Calculated properties

perovskite samarium scandium oxide; DFT (r2SCAN); compression modulus: 177 GPa
monoclinic CaLaCrMoO6 (space group #7); r²SCAN+U and HSE06; k²_max (thickness-shear mode): 0.2 %; maximum effective transverse piezoelectric coefficient e31,f: 0.28 C/m2; maximum harvesting FOM (e31,f)²/(ε_0ε_r): 0.44 GPa
triclinic NH4AuI3 (space group #2); r²SCAN+rVV10; N(EF) with SOC: 0.07 per eV per atom
monoclinic La2Ni3Si2 (space group #12); DFT (r2SCAN); computed VBM–CBM gap: 0.00 eV
tetragonal MnCu8 (space group #139), constrained to the MnPt8 lattice; HSEsol; computed VBM–CBM gap: 0.00 eV
rhombohedral Zr3O (11-23) (space group #167), outermost layer O, subsurface 3 Zr and, on the other side, outermost layer 3 Zr, subsurface O; DFT (r2SCAN); average surface energy: 1.82 J/m2; azimuthally averaged mean surface stress (tensile > 0): 1.9 N/m
tetragonal Fr4Ag3F10 (space group #139); DFT (r2SCAN); electron occupation of the 4d subshell per silver atom: 9.4; occupied Ag 4d band center relative to the Fermi level: -2.76 eV; electron occupation of the 2p subshell per fluorine atom: 5.7; occupied F 2p band center relative to the Fermi level: -3.16 eV
rutile iridium(IV) oxide, -3.6% (110) biaxial strain; LAK; N(E) within ~0.2 eV of EF: 0.443 states/eV per atom
amorphous Al72Si18Ca10 oxide; r²SCAN+rVV10 (remark: a learned potential made the glass); mass density: 2.96 g/cc
cubic Sr2P (space group #227); DFT (r2SCAN); rigidity modulus: 11 GPa; elastic modulus: 28 GPa
TlSrVS4 (space group P21/m); r²SCAN+rVV10; E_f: -1.30 eV per atom
CoCrSe4 (space group P2/m); r²SCAN+rVV10; magnitude of the Cr quadrupole coupling constant: 2.28 MHz; highest zero-field quadrupole resonance frequency of the Cr nuclei: 1.24 MHz
Ag4SiSe4 (space group Cm), (010) surface, 13.2 Å film; r²SCAN+D3(BJ) (remark: doubtful: it includes the strain energy of another functional's geometry); surface energy: 0.44 J/m2
orthorhombic scandium oxide fluoride (space group #59); r²SCAN + spin-orbit coupling; valence-band spin-splitting energy: 0.00 meV; k-linear spin-splitting coefficient of the valence band: 0.00 eV Å; conduction band spin-splitting energy: 0.00 meV; spin-splitting coefficient αCB: 0.00 eV Å
tetragonal MgCo2Ga (space group #123); DFT (r2SCAN); D(EF): 0.45 per eV per atom
tetragonal Ta3Pt4 (space group #139); DFT (r2SCAN); ρλ along the worst axis: 30.5 ×10⁻¹⁶ Ω m²
cubic LiPtGa2 (space group #225), constrained to the LiPtAl2 lattice; DFT (PBEsol); computed VBM–CBM gap: 0.00 eV
amorphous Ti35Zr6Te59 oxide; r²SCAN+rVV10 (remark: a learned potential made the glass; this method failed its lab check; its conductivities tend to be low); Allen-Feldman thermal conductivity at 300 K: 0.664 W/(m·K); α(300 K): 0.303 mm²/s
KCuO (space group I4/mmm), -1.5% biaxial strain in the (001) plane; DFT (PBEsol); frequency of the lowest Γ-point optical mode (negative values denote imaginary frequencies): 55.95 1/cm
CaLaNiFeO6 (space group Pc), at 600 K; r²SCAN+U; 3rd-order/2nd-order force ratio in percent for thermal displacements with classical statistics: 24; percentage of the inverse lifetime of heat-carrying phonons due to four-phonon collisions: 13; percent of lattice heat conduction due to interband phonon tunneling: 40
Sc2NiAs (space group Amm2); r²SCAN-L; computed VBM–CBM gap: 0.00 eV
tetragonal Sc5Co2Pt (space group #140); DFT (r2SCAN); electron occupation of the 3d subshell per scandium atom: 1.8; occupied Sc 3d band center relative to the Fermi level: -1.82 eV; electron occupation of the 3d subshell per cobalt atom: 8.0; occupied Co 3d band center relative to the Fermi level: -1.88 eV; electron occupation of the 5d subshell per platinum atom: 9.0; occupied Pt 5d band center relative to the Fermi level: -3.91 eV
monoclinic Ho2OsGe2 (space group #12); DFT (r2SCAN); absorptive part of the interband relative permittivity at 0.5 eV: 24; absorptive part of the interband relative permittivity at 0.75 eV: 24; absorptive part of the interband relative permittivity at 1 eV: 26; absorptive part of the interband relative permittivity at 1.25 eV: 21; absorptive part of the interband relative permittivity at 1.5 eV: 20; absorptive part of the interband relative permittivity at 2 eV: 15
triclinic C15H9NO3 (space group #2); r²SCAN+rVV10; average Bader volume of C: 9.2 Å³; average Bader volume of H: 6.2 Å³; average Bader volume of O: 17.3 Å³; average Bader volume of N: 11.2 Å³